Computed values

Within r2SCAN, MgZrN2 [#62] is found to have a m_e* along b of 0.35 mₑ, an electron mass parallel to the a-axis of 0.80 mₑ and an effective electron mass in the c direction of 1.4 mₑ.
Cs2PtSb2 [#63] was studied in r2SCAN+rVV10, where its electron mass parallel to the a-axis equals 0.35 mₑ, its effective electron mass in the c direction equals 0.80 mₑ and its m_e* along b equals 1.2 mₑ.
Within r2SCAN+rVV10, Tl3Pb2SbS6 [C2/m] is found to have an electron effective mass in a direction tilted 3 degrees from the a axis of 0.29 mₑ, an electron effective mass at 3° from the normal to the ab plane of 0.57 mₑ and a m_e* along b of 0.64 mₑ.
CaZrV2O8 [I-4m2] was studied in r2SCAN, where its electron effective mass in the ab plane equals 1.1 mₑ and its effective electron mass in the c direction equals 0.87 mₑ.
RbMn2Br6 [#12] was studied in r2SCAN+U+rVV10, where its m_e* (⊥ bc) equals 15 mₑ.
PbCu(HF2)F4 [#2] was studied in r2SCAN, where its electron effective mass at 13° from [01−1] equals 0.85 mₑ, its electron effective mass at 24° from [011] equals 2.8 mₑ and its electron mass in a direction 13° away from the perpendicular to the b–c plane equals 16 mₑ.
Within r2SCAN+rVV10, Cs2K5O2Cl3 [#139] is found to have an electron effective mass in the ab plane of 0.44 mₑ and an effective electron mass in the c direction of 0.51 mₑ.
Within r2SCAN+rVV10, Cs2PdI2Br4 [#139] is found to have an electron effective mass in the ab plane of 1.6 mₑ and an effective electron mass in the c direction of 0.070 mₑ.
Within r2SCAN+rVV10, SnP2O3Cl8 [P-1] is found to have an electron effective mass in a direction tilted 18 degrees from the a axis of 0.96 mₑ, a conduction-band effective mass 34° off the ac-plane normal of 1.1 mₑ and an electron effective mass along a direction 30° from [001] of 1.4 mₑ.
Within r2SCAN+U, BaMn(PO4)2 [#12] is found to have a m_e* along b of 9.6 mₑ and an electron effective mass in a direction tilted 40 degrees from the a axis of 14 mₑ.
BSeS [P-1] was studied in r2SCAN+rVV10, where its electron effective mass at 22° from [1−1−1] equals 1.4 mₑ, its conduction-band effective mass at 14° to the b direction equals 2.3 mₑ and its electron effective mass at 23° from [101] equals 12 mₑ.
KBaAu3H6 [#146] was studied in r2SCAN, where its electron effective mass in the ab plane equals 0.55 mₑ and its effective electron mass in the c direction equals 1.0 mₑ.